formula & space group & functional & result \\
\hline
Ga$_3$LuO$_6$ & No. 8 & DFT (PBE) & cell volume (Z = 2) 252.7 Å³ \\
AlSiB$_3$N$_3$Te & No. 147 & r2SCAN meta-GGA & unit cell volume 302.4 Å³; number of atoms in the cell 18 \\
CoNi & No. 70 & r2SCAN meta-GGA & unit cell volume 169.9 Å³; number of formula units Z 8 \\
RhAgMg$_2$ & No. 225 & PET-OMAD-S (machine-learned potential) & unit-cell volume 253.6 Å³; number of formula units Z 4 \\
calcite CaCO$_3$ & No. 167 & DFT-LDA & cell volume (hexagonal axes) 353.3 Å³; number of formula units Z 6 \\
Cr$_2$MgO$_5$ & No. 63 & r2SCAN meta-GGA & volume of the conventional unit cell 396.7 Å³; number of formula units Z 4 \\
CoAgCu5 & R3m & r2SCAN meta-GGA & conventional cell volume (hexagonal axes) 259.1 Å³; number of formula units Z 3; volume per atom 12.34 Å³ \\
alpha-TeO$_2$ & - & r2SCAN+rVV10 & cell volume (Z = 4) 175.0 Å³ \\
Pt$_3$Ti & No. 59 & EAM (force field) & unit cell volume 125.1 Å³; number of atoms in the cell 8 \\
PtCs$_2$STe & No. 44 & DFT (PBEsol) & conventional cell volume 325.1 Å³; number of atoms in the cell 10; volume per atom 32.51 Å³ \\
HfTiSi & Ima2 & PET-OMat-S (machine-learned potential) & conventional cell volume 207.4 Å³; number of formula units Z 4 \\
A-Gd$_2$O$_3$ & - & DFT (PBE) & cell volume (5 atoms) 72.34 Å³ \\
CsLu2F7 & Cmmm & r2SCAN meta-GGA & unit-cell volume 340.8 Å³; number of atoms in the cell 20; volume per atom 17.04 Å³ \\
Pt6SiGe3 & C2/m & DFT (PBEsol) & unit-cell volume 313.3 Å³; number of atoms in the cell 20 \\
C15 Ir$_2$Y & No. 227 & DFT (PBE) & unit cell volume 434.8 Å³; number of atoms in the cell 24; volume per atom 18.12 Å³ \\
Bi4Se3S3 & Pmc21 & r2SCAN+rVV10 & unit cell volume 532.8 Å³; number of formula units Z 2 \\
TiSrSb & No. 139 & MACE-MPA-0 (machine-learned potential) & cell volume 331.6 Å³; number of atoms in the cell 12 \\
Hg$_3$MgSeTe$_3$ & No. 160 & r2SCAN meta-GGA & volume of the conventional unit cell (hexagonal axes, 24 atoms) 805.4 Å³ \\
Pd$_2$PtFe$_3$ & No. 123 & DFT (PBE) & unit cell volume 83.37 Å³; number of atoms in the cell 6 \\
Pt$_2$NpGe$_2$ & No. 14 & r2SCAN meta-GGA & volume of the unit cell 378.6 Å³; number of formula units Z 4 \\
EuCeF$_6$ & No. 38 & r2SCAN meta-GGA & cell volume 212.3 Å³; number of formula units Z 2 \\
SiO$_2$ & No. 1 & DFT (PBEsol) & conventional cell volume 206.2 Å³; number of formula units Z 4 \\
CuPd$_2$Pt & No. 65 & PET-OMat-S (machine-learned potential) & unit-cell volume (Z = 2) 116.6 Å³ \\
Ir$_{10}$VTa & No. 12 & PET-OMat-S (machine-learned potential) & volume of the unit cell (24 atoms) 350.9 Å³ \\
K6TiCr2F18 & P321 & PBE+U & unit cell volume (27 atoms) 520.0 Å³; volume per atom 19.26 Å³ \\
Pb$_5$S$_3$Se$_2$ & No. 44 & DFT (PBE) & unit cell volume 566.1 Å³; number of formula units Z 2 \\
AlTiAs$_2$ & No. 194 & r2SCAN+rVV10 & unit cell volume (8 atoms) 143.2 Å³ \\
Ti$_{20}$CrBa$_7$O$_{36}$ & No. 1 & r2SCAN+U & unit cell volume 799.4 Å³; number of atoms in the cell 64 \\
ThNCl & P4/nmm & PET-MAD-S 1.6 (machine-learned potential) & volume of the unit cell 117.2 Å³; number of formula units Z 2 \\
AlGa$_2$Sc & No. 123 & r2SCAN meta-GGA & unit cell volume (4 atoms) 67.12 Å³ \\
Li$_3$P$_3$O$_3$N$_4$ & No. 174 & r2SCAN meta-GGA & unit-cell volume (Z = 1) 133.5 Å³ \\
Bi$_3$Pt$_2$ & No. 194 & r2SCAN meta-GGA & unit cell volume 249.8 Å³; number of formula units Z 2; volume per atom 24.98 Å³ \\